DFT results

tetragonal CuRhZrSi2 in I-4m2 by PBEsol → enthalpy of formation -0.81 eV atom⁻¹
tetragonal Ru2SrGeAs in I4mm, neutral Sr-site vacancy (VSr), 25-atom supercell, referenced to the pure elements by PET-OMAD-S (machine-learned potential) → ΔEf 3.47 eV
rhombohedral ordered GeS0.4Se0.4Te0.2 in R3m by PET-OMat-S (machine-learned potential) → lowest optical phonon frequency at Γ (imaginary shown as negative) 36.29 cm⁻¹
monoclinic MoCa2O5 in P21/c, spin polarisation off by r2SCAN → calculated min. direct gap 3.38 eV
tetragonal ThLa2CaN4 in I4/mmm by r2SCAN → average QTAIM atomic volume of Ca 13.2 Å^3, average QTAIM atomic volume of La 19.7 Å^3, average QTAIM atomic volume of Th 19.5 Å^3, average QTAIM atomic volume of N 17.5 Å^3
tetragonal Ga3NiLa in I4mm by BLYP → electronic DOS in a window of about ±0.2 eV centered on the Fermi energy 0.498 states/eV per atom
cubic GaCoFeSi in F-43m by r2SCAN → number of 3d electrons per iron atom in filled states 7.1, band center ε_3d − EF of occupied Fe states -2.02 eV, number of 3d electrons per cobalt atom in filled states 8.1, band center ε_3d − EF of occupied Co states -2.19 eV, number of 4s electrons per gallium atom in filled states 1.1, band center ε_4s − EF of occupied Ga states -8.46 eV
tetragonal GaNi14Cr in P4/mmm by r2SCAN → μ0M 0.35 T, spin polarization ratio at the Fermi level -70 %